Computed values

Task: estimate the PET-OMAD-S (machine-learned potential) result for zircon-type LuPO4 (I41/amd).
Answer: unit cell volume 281.0 Å³, number of atoms in the cell 24 and volume per atom 11.71 Å³

Q: What does r²SCAN give for dhcp La (P63/mmc)?
A: The conventional cell volume is 149.3 Å³ and the number of atoms in the cell is 4.

Task: estimate the HSE06 result for orthorhombic InPS3 (Immm).
Answer: volume of the conventional unit cell (Z = 4) 518.4 Å³

Task: estimate the r²SCAN result for monoclinic Ag2HgGeTe2S2 (C2).
Answer: unit-cell volume (Z = 2) 439.7 Å³

Task: estimate the PET-OMat-S (machine-learned potential) result for orthorhombic Ag5In3Sn4 (Pmm2).
Answer: cell volume 276.0 Å³ and number of formula units Z 1

Q: What does MACE-MPA-0 (machine-learned potential) give for CaBaZr2O6 (P4/mmm)?
A: The unit cell volume is 149.0 Å³, the number of atoms in the cell is 10 and the volume per atom is 14.90 Å³.

Q: What does r²SCAN give for LiMnOs3 (P2/c)?
A: The unit cell volume (Z = 4) is 292.0 Å³ and the volume per atom is 14.60 Å³.

Q: What does r²SCAN give for tetragonal LuMn2Si2 (I4/mmm)?
A: The unit-cell volume (10 atoms) is 152.3 Å³.

Q: What does HSEsol give for tetragonal CaNi3B (P4mm)?
A: The cell volume (5 atoms) is 60.44 Å³.

Task: estimate the r²SCAN result for monoclinic Mn3Al (P2_1).
Answer: conventional cell volume 113.2 Å³ and number of atoms in the cell 8

Task: estimate the r2SCAN+rVV10 result for tetragonal CaLaOs4Si4 (P4/mmm).
Answer: unit cell volume (10 atoms) 173.3 Å³

Task: estimate the PET-OMAD-S (machine-learned potential) result for monoclinic CaBiS3 (C2/m).
Answer: unit cell volume (Z = 4) 524.3 Å³ and volume per atom 26.21 Å³

Task: estimate the PBEsol+SOC result for Na3InCl6 (R3).
Answer: volume of the unit cell (hexagonal axes, Z = 3) 746.0 Å³ and volume per atom 24.87 Å³

Task: estimate the GGA-PBE result for hexagonal Cs2SrBi3 (P6_3/mmc).
Answer: volume of the conventional unit cell 501.0 Å³ and number of formula units Z 2

Task: estimate the r2SCAN+rVV10 result for monoclinic CsRb2Cu2Cl6 (C2/m).
Answer: volume of the unit cell (22 atoms) 700.3 Å³

Task: estimate the SevenNet-0 (machine-learned potential) result for monoclinic Nb2HfTaC2N2 (C2/m).
Answer: cell volume V (Z = 4) 365.1 Å³ and volume per atom 11.41 Å³

Q: What does HSE06 give for tetragonal CuAlSe2 (P4_2/m)?
A: The conventional cell volume is 230.2 Å³ and the number of formula units Z is 2.

Task: estimate the PET-OMat-S (machine-learned potential) result for D022 VNi3 (I4/mmm).
Answer: volume of the conventional unit cell 89.33 Å³, number of atoms in the cell 8 and volume per atom 11.17 Å³

Task: estimate the r²SCAN result for Li2Tl(CN)3 (Cm).
Answer: volume of the unit cell (18 atoms) 317.9 Å³

Task: estimate the r2SCAN+rVV10 result for cubic Ra2CaCl6 (Fm-3m).
Answer: unit cell volume 1008 Å³ and number of formula units Z 4

Task: estimate the r2SCAN+rVV10 result for C10H9NO6Zn (P-1).
Answer: cell volume (54 atoms) 509.8 Å³

Task: estimate the EAM (force field) result for orthorhombic Zr2Co2Ni (Immm).
Answer: unit-cell volume (Z = 2) 150.8 Å³

Q: What does GGA-PBEsol give for NaLi3I4 (Pm-3m)?
A: The unit cell volume is 221.9 Å³ and the number of atoms in the cell is 8.

Task: estimate the TPSSh result for tetragonal Mg4HgO5 (I4/m).
Answer: unit cell volume 211.5 Å³ and number of formula units Z 2

Q: What does r²SCAN give for monoclinic MnAu8Cu2 (C2/m)?
A: The unit-cell volume is 358.8 Å³, the number of atoms in the cell is 22 and the volume per atom is 16.31 Å³.

Task: estimate the SevenNet-0 (machine-learned potential) result for monoclinic SnSiO4 (C2).
Answer: unit cell volume 442.5 Å³, number of formula units Z 4 and volume per atom 18.44 Å³

Task: estimate the GGA-PBEsol result for tetragonal La4Pt2Au (I-42d).
Answer: cell volume V 749.0 Å³, number of atoms in the cell 28 and volume per atom 26.75 Å³

Task: estimate the r2SCAN+rVV10 result for monoclinic Na2Mg3F8 (C2/m).
Answer: unit cell volume 317.7 Å³ and number of formula units Z 2

Task: estimate the r2SCAN+rVV10 result for orthorhombic RbYZnS3 (Cmcm).
Answer: unit cell volume (Z = 4) 605.3 Å³

Task: estimate the GGA-PBEsol result for MnCo4Al3 (R-3m).
Answer: unit cell volume (hexagonal axes) 268.8 Å³, number of atoms in the cell 24 and volume per atom 11.20 Å³

Q: What does r²SCAN give for tetragonal Nb8Pb (I4/mmm)?
A: The volume of the conventional unit cell (18 atoms) is 337.6 Å³.

Task: estimate the r²SCAN result for tetragonal Cs2NiBr5 (I4mm).
Answer: unit-cell volume (Z = 2) 605.7 Å³